DFT results

With r2SCAN, we obtain for FePdSb4 (P2/m) a states at Fermi level with spin-orbit coupling of 0.22 per eV per atom.
With r2SCAN, we obtain for KIrF₆ (potassium hexafluoroiridate(V)) (No. 148) (remark: without LO-TO splitting) a highest zone-center phonon frequency of 661 cm-1.
Calculations on BiFePtO₆ (No. 163) with r2SCAN+U yield a mean phonon frequency (Bi) of 131 cm-1, a mean phonon frequency (Fe) of 247 cm-1, a mean phonon frequency (Pt) of 195 cm-1 and a mean phonon frequency (O) of 426 cm-1.
With r2SCAN+SOC, we obtain for CrMn₂FeN (No. 123) an orbital moments (spins along c, N) of 0.003 μB.
Calculations on CaPtAs (No. 187) with r2SCAN yield a wavelength (dip in reflectance) of 690 nm and a reflectance (dip in reflectance) of 48 %.
With r2SCAN+rVV10, we obtain for Y₆Bi₃SbAs₂ (No. 12) a theoretical band gap of 0.0 eV.
Calculations on ScPd₈Sn₂ (No. 71) with r2SCAN yield a volume of 17 Å³/atom.
Calculations on N at the Sb position in wurtzite aluminium antimonide (under the most favorable growth conditions for the defect) with r2SCAN+rVV10 with HSE06 band edges yield a formation energy with Fermi level at valence band top (charge 0) of 3.02 eV, a formation energy with Fermi level at valence band top (charge -1) of 4.28 eV and a formation energy with Fermi level at valence band top (charge -2) of 5.86 eV.